Simulation summary

Formula & Symmetry & Theory & Result \\
\hline
YRhIr & Imma & r2SCAN & unit cell volume (12 atoms) 212.4 Å³; volume per atom 17.70 Å³ \\
Ti4GaC2S & P-6m2 & LDA & cell volume V (8 atoms) 99.17 Å³ \\